crystal & symmetry & theory & energy of formation [eV/atom] \\
\hline
Ta3Sn & Pm-3n & MS2 & -0.11 \\